Calculated properties

At the DFT-LDA level, TaP (space group #187) shows a conventional cell volume (2 atoms) of 30.45 Å³ and a volume per atom of 15.22 Å³. At the PET-MAD-S 1.6+D3(BJ) (machine-learned potential) level, In4Te2SeS (space group R3m) shows a conventional cell volume (hexagonal axes) of 751.4 Å³, a number of formula units Z of 3 and a volume per atom of 31.31 Å³. According to r2SCAN meta-GGA, Ga2Ni2CoGe (space group #65) has a conventional cell volume of 165.2 Å³ and a number of formula units Z of 2. At the r²SCAN+rVV10 level, AlAuTe2 (space group #122) shows a conventional cell volume of 473.3 Å³ and a number of formula units Z of 4. At the r2SCAN meta-GGA level, BeCN2 (space group Pna21) shows a conventional cell volume of 98.24 Å³, a number of atoms in the cell of 16 and a volume per atom of 6.140 Å³. According to HSE06 hybrid DFT, ceria (CeO2) (space group Fm-3m) has a conventional cell volume of 157.0 Å³ and a number of atoms in the cell of 12. At the MACE-MPA-0+D3(BJ) (machine-learned potential) level, ordered AlSe0.75S0.25 (space group #156) shows a conventional cell volume of 189.6 Å³ and a number of atoms in the cell of 8. According to r2SCAN meta-GGA, CdMgSe2 (space group #122) has a conventional cell volume of 439.6 Å³ and a number of formula units Z of 4. According to DFT (PBE), Ca2TiTeO6 (space group C2/m) has a conventional cell volume of 258.2 Å³ and a number of atoms in the cell of 20. According to PET-OMAD-S (machine-learned potential), PbNi3 (space group #221) has a conventional cell volume of 52.90 Å³, a number of formula units Z of 1 and a volume per atom of 13.23 Å³. According to DFT (PBEsol), Ba2HFCl2 (space group #115) has a conventional cell volume (6 atoms) of 133.9 Å³. According to r²SCAN+rVV10, TlRb2I3 (space group #12) has a conventional cell volume of 1114 Å³, a number of formula units Z of 4 and a volume per atom of 46.41 Å³. According to DFT (PBEsol), Ba2Sc2Ag2Te5Se (space group Amm2) has a conventional cell volume of 680.2 Å³ and a number of formula units Z of 2. At the r²SCAN+rVV10 level, Ag6V2F9 (space group P3) shows a conventional cell volume (Z = 1) of 231.7 Å³ and a volume per atom of 13.63 Å³. According to r²SCAN+U, CoNiLi2F6 (space group #146) has a conventional cell volume (hexagonal axes, 30 atoms) of 305.7 Å³. At the r²SCAN-L level, In2CuAg (space group #139) shows a conventional cell volume (Z = 2) of 154.6 Å³. At the MACE-MPA-0 (machine-learned potential) level, In2NiIrMg4 (space group #187) shows a conventional cell volume (8 atoms) of 155.5 Å³. According to HSE06 hybrid DFT, AlY2Te (space group #63) has a conventional cell volume (16 atoms) of 433.4 Å³. At the PET-MAD-S 1.6+D3(BJ) (machine-learned potential) level, Al2Ga4InYN8 (space group #6) shows a conventional cell volume of 196.4 Å³ and a number of formula units Z of 1. At the DFT (PBEsol) level, Ni4Pt7 (space group #2) shows a conventional cell volume (11 atoms) of 148.8 Å³ and a volume per atom of 13.53 Å³. At the r²SCAN+rVV10 level, Sr3Zr2O7 (space group I4/mmm) shows a conventional cell volume of 355.9 Å³ and a number of atoms in the cell of 24. At the r2SCAN meta-GGA level, PrCsO2 (space group #194) shows a conventional cell volume of 165.2 Å³, a number of formula units Z of 2 and a volume per atom of 20.65 Å³. At the r2SCAN meta-GGA level, Nb3Ca13Si8O36 (space group #1) shows a conventional cell volume of 778.8 Å³, a number of formula units Z of 1 and a volume per atom of 12.98 Å³. At the r²SCAN+U level, CoKRbO3 (space group #39) shows a conventional cell volume (Z = 4) of 457.0 Å³. At the r²SCANh level, In2AgCsO4 (space group #164) shows a conventional cell volume (Z = 1) of 126.2 Å³. At the DFT (PBEsol) level, Fe3Ni (space group Immm) shows a conventional cell volume of 88.48 Å³ and a number of atoms in the cell of 8. At the r2SCAN meta-GGA level, CdMg4S4Se (space group I-4m2) shows a conventional cell volume of 477.9 Å³, a number of atoms in the cell of 20 and a volume per atom of 23.89 Å³. According to r2SCAN meta-GGA, Ti3N2 (space group I4/mmm) has a conventional cell volume of 111.9 Å³ and a number of formula units Z of 2. At the DFT (PBEsol) level, PbZr2SiO8 (space group #119) shows a conventional cell volume (Z = 2) of 297.7 Å³ and a volume per atom of 12.40 Å³. According to PET-OMat-S (machine-learned potential), SbInNi2O6 (space group R3) (remark: not the ground state) has a conventional cell volume (hexagonal axes, Z = 3) of 344.4 Å³. At the r²SCAN+rVV10 level, AlGeBi (space group Pm) shows a conventional cell volume (Z = 26) of 1958 Å³. According to DFT (PBE), SnGeSeTe (space group #160) has a conventional cell volume (hexagonal axes) of 340.0 Å³, a number of formula units Z of 3 and a volume per atom of 28.33 Å³.